Computed values

Zr3TaSe8 (zirconium tantalum selenide) (R-3m); DFT (r2SCAN); shear modulus: 16 GPa; modulus of elasticity in tension: 39 GPa
Hf3Bi2Sb (hafnium bismuth antimonide) (Cmcm); r²SCAN+rVV10; shear modulus: 61 GPa; modulus of elasticity in tension: 154 GPa